crystal; space group; method; unit cell volume (8 atoms) [Å³]
Ir2Pd2Si3Ge; No. 6; DFT-PBE; 120.8